orthorhombic calcium zirconate [Pnma, no. 62], element: O | r2SCAN, with a core hole | mean O 1s binding energy with a core hole: 527.39 eV | range of the O 1s binding energies over the sites: 0.03 eV